First-principles data

Ti4RuBi2 (I4/mcm) by r²SCAN -> number of electrons in occupied 6p states per Bi atom 3.8, centroid of the occupied Bi 6p PDOS (EF = 0) -3.03 eV
CsMg4SbP2 (P4/mmm) by GGA-PBEsol -> theoretical smallest direct gap 0.988 eV